[r2SCAN+rVV10] triclinic C₈H₁₀Cl₂O₂Ru (P-1, triclinic): electron effective mass at 9° from [111] = 2.1 mₑ, effective mass mn* for electrons 23° away from the a axis = 5.2 mₑ
[r2SCAN+rVV10] rhombohedral ScHgCl₃ (R-3, rhombohedral): me* in the ab plane = 3.0 mₑ, electron effective mass along [001] = 16 mₑ
[r2SCAN] monoclinic AmCs₂O₂F₄ (C2/m, monoclinic): effective electron mass at 2° to the ab-plane normal = 36 mₑ
[r2SCAN+rVV10] C12H15ClN4O7 (P-1): conduction-band effective mass along the [101] axis = 2.6 mₑ, electron effective mass at 22° from [10−1] = 20 mₑ
[r2SCAN+U] rhombohedral CoCuLa₂O₆ (R-3, rhombohedral): me* in the ab plane = 1.6 mₑ, electron effective mass along [001] = 1.2 mₑ
[r2SCAN] 12H-V₂Ru₂Ba₆Na₂O₁₇: me* in the ab plane = 4.0 mₑ
[r2SCAN+rVV10] tetragonal ReCs₂I₂Br₄ (I4/mmm, tetragonal): me* in the ab plane = 3.4 mₑ, electron effective mass along [001] = 11 mₑ
[r2SCAN+rVV10] triclinic SeF (P1, triclinic): effective mass mn* for electrons 9° away from the a axis = 1.1 mₑ, electron effective mass at 9° from the normal to the ac plane = 2.9 mₑ, effective electron mass at 12° to the ab-plane normal = 8.1 mₑ
[r2SCAN+rVV10] rhombohedral AuBa₂O₂Br (R-3m, rhombohedral): me* in the ab plane = 0.50 mₑ, electron effective mass along [001] = 3.1 mₑ
[r2SCAN+rVV10] triclinic SrSb₂F₁₂ (P-1, triclinic): electron effective mass at 2° from [10−1] = 0.76 mₑ, electron effective mass at 29° from [111] = 0.77 mₑ, electron effective mass at 21° from [1−10] = 0.79 mₑ
[r2SCAN+rVV10] C16H16O2 (P21/c): effective mass mn* for electrons 2° away from the a axis = 0.77 mₑ, b-axis electron effective mass = 18 mₑ, effective electron mass at 2° to the ab-plane normal = 40 mₑ
[r2SCAN+U] trigonal CoMgTeO₆ (P-31c, trigonal): me* in the ab plane = 4.9 mₑ, electron effective mass along [001] = 23 mₑ